We ran DFT (LDA) on Sc3Zn (space group I4/mmm) and found that its cell volume V (8 atoms) is 155.1 Å³.